Calculated properties

r2SCAN+rVV10 predicts that the (001) surface of In4Al2S9 in P21 has a semilocal electron affinity χ = E_vac − EC of 4.76 eV and a VBM depth below vacuum (semi-local functional) of 6.97 eV.